First-principles data

| compound | space group | theory | result |
|---|---|---|---|
| Hf₃SnO₈ | P4̄m2 | DFT-PBEsol | conventional cell volume 131.9 Å³; number of formula units Z 1 |
| W4Ru3Ir | Fmm2 | DFT-r2SCAN | unit-cell volume 474.6 Å³; number of atoms in the cell 32 |
| CuCd2Zn3O6 | P3m1 | PET-OMat-S (machine-learned potential) | unit cell volume 164.6 Å³; number of formula units Z 1 |
| V₂SiO₅ | P1̄ | DFT-r2SCAN | unit cell volume (32 atoms) 330.9 Å³; volume per atom 10.34 Å³ |
| Mg₂ZnB₃₀C₆N₂₄ | P3̄ | DFT-r2SCAN | volume of the conventional unit cell (63 atoms) 593.5 Å³ |
| Sr2Ni4SnSi | P-3m1 | DFT-r2SCAN | unit cell volume 159.9 Å³; number of formula units Z 1 |
| CdSiO₃ | P2₁/c | PET-OMATPES (a learned potential that was trained on r2SCAN), at its own relaxed structure and not DFT's | unit cell volume (60 atoms) 766.8 Å³; volume per atom 12.78 Å³ |
| AuZn₄ | I4/mmm | DFT-PBEsol | conventional cell volume 147.7 Å³; number of atoms in the cell 10; volume per atom 14.77 Å³ |
| C₄H₈N₁₀O₈ | P1̄ | r2SCAN+D4 | unit cell volume (30 atoms) 284.5 Å³ |
| Cr₂CuH₂ | I4/mmm | DFT-PBEsol | cell volume V 79.00 Å³; number of atoms in the cell 10 |
| Ti₂InC | P6₃/mmc | DFT-r2SCAN | cell volume 120.1 Å³; number of formula units Z 2; volume per atom 15.01 Å³ |
| AcSCl | F-43m | r2SCAN+rVV10 | unit-cell volume 346.8 Å³; number of formula units Z 4; volume per atom 28.90 Å³ |
| BaLuAcHfO₆ | R3 | DFT-r2SCAN | unit cell volume (hexagonal axes) 449.7 Å³; number of formula units Z 3; volume per atom 14.99 Å³ |
| CaCo₂As₂ | I4/mmm | DFT-r2SCAN | unit cell volume (10 atoms) 161.7 Å³ |
| rocksalt InP | - | DFT-r2SCAN | unit-cell volume 165.9 Å³; number of atoms in the cell 8 |
| ErCoO₃ | Pnma | r2SCAN+rVV10 | unit cell volume (Z = 4) 198.8 Å³ |
| Bi₂WO₆ | C2/m | PET-OMAD-S (machine-learned potential) | volume of the conventional unit cell (36 atoms) 495.3 Å³ |
| Ti2NP | P63/mmc | DFT-r2SCAN | unit cell volume (8 atoms) 97.09 Å³ |
| Pb₄GeSeTe₄ | R3m | MACE-MPA-0 (machine-learned potential) | cell volume (hexagonal axes, Z = 3) 985.6 Å³; volume per atom 32.85 Å³ |
| ZnBi₂O₆ | C2 | DFT-PBEsol | unit-cell volume 230.7 Å³; number of formula units Z 2 |
| HfTiH₄ | R3̄m | PET-MAD-S 1.6 (machine-learned potential) | volume of the conventional unit cell (hexagonal axes) 143.4 Å³; number of atoms in the cell 18 |
| Na₂Pt | P6₃/mmc | optB88-vdW | volume of the conventional unit cell 127.6 Å³; number of formula units Z 2 |
| Ti₂Ge | I4/mmm | MACE-MPA-0 (machine-learned potential) | unit-cell volume 194.3 Å³; number of atoms in the cell 12 |
| Zr2MoGe2 | P4/mbm | DFT-r2SCAN | cell volume (Z = 2) 178.6 Å³ |
| Ta₂SnTe₄ | Imm2 | PET-OMat-S (machine-learned potential) | conventional cell volume (Z = 2) 409.3 Å³ |
| CaSbN | P21/m | PBE0 | conventional cell volume 124.4 Å³; number of atoms in the cell 6; volume per atom 20.74 Å³ |
| LaBiOTe₂ | P4/nmm | r2SCAN+rVV10 | conventional cell volume (10 atoms) 290.4 Å³ |
| YPt4CuGa2 | P4/mmm | PET-OMAD-S (machine-learned potential) | unit-cell volume (Z = 1) 123.5 Å³ |
| TiCrSi3C5 | P3m1 | HSEsol | conventional cell volume (10 atoms) 108.9 Å³ |
| NaIn(TeO₃)₂ | Pbca | revTPSS | unit cell volume 1204 Å³; number of formula units Z 8 |
| NaCe(CO3)2 | Pmc21 | r2SCAN+U | volume of the conventional unit cell (Z = 2) 235.2 Å³ |
| Rb₂AgNbSe₄ | Fddd | r2SCAN+rVV10 | unit cell volume 2021 Å³; number of formula units Z 8 |